compound  symmetry  case  method  remark  formation energy at the VBM for charge state -1 [eV]  formation energy at the VBM for charge state -2 [eV]
silver cadmium aluminum telluride (AgCdAlTe3)  Cm  Cd vacancy (V_{Cd}), in the growth environment that most promotes this defect  r²SCAN+rVV10 with HSE06 band edges  further charges may be stable  1.21  1.64